1. Al2AsSb (Aem2): PBE0 calculated smallest valence-to-conduction band gap at the same k-point 2.363 eV